DFT results

formula, space group, functional, result
BiFeSe, P21/c, r²SCAN, mean Bader charge (Bi) 0.23 e; mean Bader charge (Fe) 0.54 e; mean Bader charge (Se) -0.77 e
Ag2In5, I4/mmm, r²SCAN, states at the Fermi level per eV per atom of its element (Ag 4d) 0.041; states at the Fermi level per eV per atom of its element (In 5s) 0.14; states at the Fermi level per eV per atom of its element (In 5p) 0.30